DFT results

When SmMg2H7 (space group P41212, #92) is calculated with r2SCAN, the static k value is 20.9.